Task: estimate the r2SCAN result for tetragonal Fe3Pd12Au (P4/mmm).
Answer: mean Bader basin volume (Fe) 10.7 Å³, mean Bader basin volume (Pd) 15.4 Å³ and mean Bader basin volume (Au) 17.4 Å³

Task: estimate the r2SCAN result for tetragonal LaRhPtGa2 (P4/nmm).
Answer: mean Bader basin volume (La) 21.2 Å³, mean Bader basin volume (Rh) 22.6 Å³, mean Bader basin volume (Pt) 22.4 Å³ and mean Bader basin volume (Ga) 14.8 Å³

Task: estimate the r2SCAN+rVV10 result for Hf2TiSe6 (C2/m).
Answer: mean Bader basin volume (Hf) 12.9 Å³, mean Bader basin volume (Ti) 9.7 Å³ and mean Bader basin volume (Se) 31.4 Å³

Task: estimate the r2SCAN result for orthorhombic ZrCrSi2 (Pbam).
Answer: mean Bader basin volume (Zr) 13.7 Å³, mean Bader basin volume (Cr) 11.5 Å³ and mean Bader basin volume (Si) 17.7 Å³

Task: estimate the r2SCAN+U result for orthorhombic CrRuO4 (Cmmm).
Answer: mean Bader basin volume (Cr) 7.2 Å³, mean Bader basin volume (Ru) 10.1 Å³ and mean Bader basin volume (O) 10.9 Å³

Task: estimate the r2SCAN result for orthorhombic SrMnN2 (Cmce).
Answer: mean Bader basin volume (Sr) 17.3 Å³, mean Bader basin volume (Mn) 9.5 Å³ and mean Bader basin volume (N) 15.2 Å³

Task: estimate the r2SCAN+U result for CoAlO3 (R-3).
Answer: mean Bader basin volume (Co) 7.1 Å³, mean Bader basin volume (Al) 3.2 Å³ and mean Bader basin volume (O) 10.8 Å³

Task: estimate the r2SCAN+U result for triclinic CeP5O14.
Answer: mean Bader basin volume (Ce) 17.5 Å³, mean Bader basin volume (P) 2.9 Å³ and mean Bader basin volume (O) 16.8 Å³

Q: What does r2SCAN give for tetragonal Nd2Ni2Cd (P4/mbm)?
A: The mean Bader basin volume (Nd) is 20.7 Å³, the mean Bader basin volume (Ni) is 19.6 Å³ and the mean Bader basin volume (Cd) is 26.2 Å³.

Task: estimate the r2SCAN result for tetragonal Cu2MnGaS4 (I-42m).
Answer: mean Bader basin volume (Cu) 13.4 Å³, mean Bader basin volume (Mn) 13.2 Å³, mean Bader basin volume (Ga) 12.4 Å³ and mean Bader basin volume (S) 24.6 Å³

Q: What does r2SCAN give for Pb2MgTeO6 (Fm-3m)?
A: The mean Bader basin volume (Pb) is 19.3 Å³, the mean Bader basin volume (Mg) is 4.5 Å³, the mean Bader basin volume (Te) is 8.0 Å³ and the mean Bader basin volume (O) is 12.7 Å³.

Task: estimate the r2SCAN result for tetragonal SrZrO3 (P4/mbm).
Answer: mean Bader basin volume (Sr) 16.8 Å³, mean Bader basin volume (Zr) 9.8 Å³ and mean Bader basin volume (O) 14.4 Å³

Task: estimate the r2SCAN result for cubic Y6Ag16Al7 (Fm-3m).
Answer: mean Bader basin volume (Y) 17.8 Å³, mean Bader basin volume (Ag) 22.8 Å³ and mean Bader basin volume (Al) 12.4 Å³

Q: What does r2SCAN give for Mn3Si2Se6 (P-31c)?
A: The mean Bader basin volume (Mn) is 12.8 Å³, the mean Bader basin volume (Si) is 10.6 Å³ and the mean Bader basin volume (Se) is 31.3 Å³.

Task: estimate the r2SCAN result for orthorhombic Sr3Tl5 (Cmcm).
Answer: mean Bader basin volume (Sr) 21.7 Å³ and mean Bader basin volume (Tl) 38.7 Å³

Task: estimate the r2SCAN result for orthorhombic FeRu6Ga5 (Cmmm).
Answer: mean Bader basin volume (Fe) 10.1 Å³, mean Bader basin volume (Ru) 16.1 Å³ and mean Bader basin volume (Ga) 10.8 Å³